[self-consistent phonons (a learned potential corrected by r2SCAN, on DFT's structure as the potential relaxed it when warm)] ordered AgGaSe₁.₅S₀.₅ [C2, monoclinic]: vibrational entropy at 300 K by SCPH in a potential corrected to r2SCAN = 156.4 J/(mol K), vibrational free energy F_vib at T = 300 K (SCPH, r²SCAN-corrected ML potential) = -39.9 meV/atom, V(300 K) from SCPH with an ML potential corrected to r²SCAN = 24.09 Å³ per atom, σ^A (300 K, SCPH, r²SCAN-corrected ML potential) = 0.279
[self-consistent phonons (a learned potential corrected by r2SCAN, on DFT's structure as the potential relaxed it when warm)] NiScSi [Pnma, orthorhombic], temperature: 300: vibrational entropy at 300 K by SCPH in a potential corrected to r2SCAN = 76.8 J/(mol K), onset temperature of phonon stability (SCPH, ML potential corrected to r²SCAN) = 0.0 K, SCPH anharmonicity σ at T = 300 K excluding zero-point fluctuations (interatomic potential corrected to the r2SCAN level) = 0.18